Computed values

r2SCAN+rVV10 run on Bi4Te5Se (space group C2/m) finished: solar absorptance at zero transmittance = 45 %, visible transmittance T_vis at a film thickness of 10 nm = 17 %, energy width ΔE of the hyperbolic window = 0.00 eV, average interband ε₂ between 800 and 2500 nm = 22
r2SCAN+rVV10 run on NaI2 (space group C2/c, no. 15) finished: solar absorptance at zero transmittance = 56 %, energy width ΔE of the hyperbolic window = 3.64 eV, average interband ε₂ between 800 and 2500 nm = 0.02